Computed values

CdWSe4 (space group Pnc2) was studied in DFT-r2SCAN, where its conventional cell volume (12 atoms) equals 283.4 Å³. Within DFT-r2SCAN, ScAuO2 (space group P63/mmc) is found to have a unit cell volume of 110.4 Å³, a number of formula units Z of 2 and a volume per atom of 13.80 Å³. Within DFT-r2SCAN, thiospinel FeSc2S4 is found to have a volume of the unit cell of 1158 Å³, a number of atoms in the cell of 56 and a volume per atom of 20.67 Å³. Within r2SCAN+rVV10, In2B3N3P2 (space group R3m) is found to have a volume of the conventional unit cell (hexagonal axes, Z = 3) of 356.9 Å³. Within DFT-PBE, HfZr3O8 (space group Pmm2) is found to have a unit cell volume of 256.3 Å³ and a number of atoms in the cell of 12. InF3 (indium fluoride) (space group R-3c) was studied in DFT-r2SCAN, where its conventional cell volume (hexagonal axes, 24 atoms) equals 354.0 Å³ and its volume per atom equals 14.75 Å³. CaEu2Ag2 (space group R-3) was studied in BEEF-vdW, where its volume of the conventional unit cell (hexagonal axes, Z = 9) equals 1461 Å³. VPt2Ag (space group P4/mmm) was studied in optPBE-vdW, where its volume of the conventional unit cell (Z = 1) equals 62.49 Å³. Within r2SCAN+U, NaSr39Cu15ThO64 (space group P1) is found to have a volume of the conventional unit cell (Z = 1) of 1710 Å³ and a volume per atom of 14.25 Å³. Within DFT-HSE06, La8Ga7VO24 (space group P-1) is found to have a volume of the conventional unit cell (Z = 1) of 473.2 Å³. Within DFT-r2SCAN, Rb2PH2 (space group Cm) is found to have a cell volume of 533.2 Å³, a number of atoms in the cell of 20 and a volume per atom of 26.66 Å³. CsCu3S2 (space group P-3m1) was studied in DFT-r2SCAN, where its unit cell volume (6 atoms) equals 163.7 Å³.